| Compound | Space group | Theory | Remark | Formation energy [eV per atom] | measured |
|---|---|---|---|---|---|
| LiTl2CuSe4 | I-4, no. 82 | r2SCAN+rVV10 | - | -0.5 | - |
| Rb6NbI12 | R-3 | r2SCAN+rVV10 | - | -1.1 | - |
| aluminium antimonate (AlSbO4) | Cmm2, no. 35 | HSE06 | - | -2.1 | - |
| GdGaO2 | C2/m, no. 12 | r2SCAN | - | -2.7 | - |
| Mg2HfV | P4/nmm, no. 129 | r2SCAN | - | 0.0 | - |
| WMo5C6 | P-6m2, no. 187 | OFR2 | - | -0.3 | - |
| Ba2InGa3Al4 | P-4m2, no. 115 | r2SCAN | - | -0.4 | - |
| SrInN | P4/nmm, no. 129 | PET-MAD-S 1.6 (machine-learned potential) | doubtful: it includes the strain energy of another functional's geometry | -0.6 | - |
| Sn2PbBi2 | I4/mmm, no. 139 | optB86b-vdW | - | 0.1 | - |
| AlB4P3As2 | R3m | PBEsol | - | -0.2 | - |
| Sr2Pd3Ga4Sn | P-4m2, no. 115 | r2SCAN | - | -0.7 | - |
| Y3TaO7 | Cmcm, no. 63 | r2SCAN | - | -3.7 | - |
| RhPdZnAl | P4mm, no. 99 | r2SCAN | - | -0.8 | - |
| Bi2TeSe2 | Immm, no. 71 | r2SCAN+rVV10 | - | -0.3 | Bi2TeSe2 (R-3m): formation enthalpy = -128 kJ/mol |
| RbAgPbF6 | P312, no. 149 | BEEF-vdW | - | -2.1 | - |
| Zr6AgIn5 | Cmmm, no. 65 | r2SCAN | - | -0.4 | - |